1. Zr-Cu-Ga-Al compound ZrCuGaAl (Pmmm): r²SCAN unit cell volume (Z = 1) 64.28 Å³, volume per atom 16.07 Å³
2. ordered Mg0.75Zn0.25O (Pm-3m): RPBE unit cell volume 81.46 Å³, number of atoms in the cell 8
3. magnesium scandium rhodium oxide MgScRhO4 (Imma): r²SCAN unit cell volume (28 atoms) 318.9 Å³
4. PbSnCuSe3 (P21/m): r²SCAN unit cell volume 302.6 Å³, number of atoms in the cell 12
5. Pt2TeCl4 (Pm): rev-vdW-DF2 unit cell volume (Z = 1) 176.8 Å³
6. lead cadmium sulfide Pb2CdS3 (P-3m1): r2SCAN+rVV10 unit cell volume 144.1 Å³, number of atoms in the cell 6, volume per atom 24.01 Å³
7. Cu2Ga2TeS3 (C2): r²SCAN unit cell volume 329.1 Å³, number of formula units Z 2
8. Hf-Ru-Al compound Hf2RuAl3 (P63/mmc): MACE-MPA-0 (machine-learned potential) unit cell volume (12 atoms) 202.0 Å³, volume per atom 16.83 Å³
9. NaZn(OH)3·3H2O (P-1): r2SCAN+rVV10 unit cell volume 282.9 Å³, number of formula units Z 2, volume per atom 8.320 Å³
10. Ag2PbTe3 (Cmc21): GGA-PBEsol unit cell volume (Z = 4) 802.5 Å³, volume per atom 33.44 Å³
11. ordered Cd0.25Hg0.5Zn0.25S (Cm): Stillinger-Weber (force field) unit cell volume (16 atoms) 378.0 Å³
12. Zr-W-Al-Ga compound Zr4W4Al3Ga (Amm2): SOGGA11 unit cell volume 445.7 Å³, number of formula units Z 2
13. Pt-Ni compound Pt7Ni5 (Pmm2): GGA-PBEsol unit cell volume 159.6 Å³, number of formula units Z 1
14. KTa3Si6N12 (P-62m): r2SCAN+rVV10 unit cell volume (22 atoms) 268.2 Å³
15. Ti-Zn-Al compound Ti6Zn5Al (Cmmm): r²SCAN unit cell volume (24 atoms) 368.9 Å³, volume per atom 15.37 Å³
16. CoCrS2Br2 (Pmm2): DFT-LDA unit cell volume (Z = 1) 116.8 Å³